Computed values

CrAg3Au12 (P4/mmm); r2SCAN; E_above_hull 7 meV per atom; cohesive energy of the solid 3.38 eV per atom; DOS at the Fermi level 0.29 per eV per atom; γ_bare 10.9 mJ/(mol K²); mass density 16.4 g/cm³; formation enthalpy with spin-orbit coupling -0.063 eV per atom
tetragonal YIrSn3 (I4mm); r2SCAN; E_above_hull 209 meV per atom; cohesive energy of the solid 4.60 eV per atom; DOS at the Fermi level 0.27 per eV per atom; γ_bare 3.20 mJ/(mol K²); mass density 8.62 g/cm³; formation enthalpy with spin-orbit coupling -0.391 eV per atom
ThCr2Si2-type NdCo2P2; r2SCAN; E_above_hull 0.0 meV per atom; DOS at the Fermi level 0.37 per eV per atom; γ_bare 4.40 mJ/(mol K²); mass density 7.26 g/cm³; M_tot (excl. 4f) 1.74 μB per formula unit
orthorhombic HfNb2As (Cmcm); r2SCAN; E_above_hull 42 meV per atom; cohesive energy of the solid 6.15 eV per atom; DOS at the Fermi level 0.43 per eV per atom; γ_bare 4.08 mJ/(mol K²); mass density 9.94 g/cm³; formation enthalpy with spin-orbit coupling -0.626 eV per atom
Mg5Ga2 (C2/c); r2SCAN; E_above_hull 31 meV per atom; cohesive energy of the solid 2.14 eV per atom; DOS at the Fermi level 0.28 per eV per atom; γ_bare 4.69 mJ/(mol K²); mass density 2.95 g/cm³
Ca2Pd6Ge (P-3m1); r2SCAN; E_above_hull 54 meV per atom; cohesive energy of the solid 4.27 eV per atom; DOS at the Fermi level 0.29 per eV per atom; γ_bare 6.12 mJ/(mol K²); mass density 8.16 g/cm³
cubic LaRuGa3 (Pm-3m); r2SCAN; E_above_hull 67 meV per atom; cohesive energy of the solid 4.32 eV per atom; DOS at the Fermi level 0.49 per eV per atom; γ_bare 5.75 mJ/(mol K²); mass density 7.85 g/cm³
tetragonal MoPd2Pt (I4/mmm); r2SCAN; E_above_hull 75 meV per atom; cohesive energy of the solid 5.01 eV per atom; DOS at the Fermi level 0.60 per eV per atom; γ_bare 5.60 mJ/(mol K²); mass density 14.01 g/cm³; formation enthalpy with spin-orbit coupling -0.131 eV per atom
monoclinic Ca8Mg2Rh (C2/m); r2SCAN; E_above_hull 56 meV per atom; cohesive energy of the solid 2.42 eV per atom; DOS at the Fermi level 0.85 per eV per atom; γ_bare 22.1 mJ/(mol K²); mass density 2.10 g/cm³
tetragonal AgAu6Zn4 (I-42m); r2SCAN; E_above_hull 93 meV per atom; cohesive energy of the solid 2.76 eV per atom; DOS at the Fermi level 0.24 per eV per atom; γ_bare 6.3 mJ/(mol K²); mass density 13.45 g/cm³; formation enthalpy with spin-orbit coupling -0.097 eV per atom
orthorhombic MgZn (Cmmm); r2SCAN; E_above_hull 44 meV per atom; cohesive energy of the solid 1.67 eV per atom; DOS at the Fermi level 0.31 per eV per atom; γ_bare 1.44 mJ/(mol K²); mass density 4.27 g/cm³
hexagonal Sc4ZnGeC2 (P-6m2); r2SCAN; E_above_hull 109 meV per atom; cohesive energy of the solid 5.19 eV per atom; DOS at the Fermi level 0.25 per eV per atom; γ_bare 4.80 mJ/(mol K²); mass density 4.21 g/cm³